{"formula": "monoclinic AlCl3", "sg": "C2/m, no. 12", "case": "(010) surface plane, half a layer of Cl termination above Al", "xc": "r2SCAN+rVV10", "Cl surface-atom displacement along the outward normal, referenced to the slab center [Å]": 0.32}
{"formula": "monoclinic Ca2Sb2O2Se3", "sg": "C2/m, no. 12", "case": "(110) surface plane, Se termination above SbO", "xc": "r2SCAN", "Se surface-atom displacement along the outward normal, referenced to the slab center [Å]": -0.09}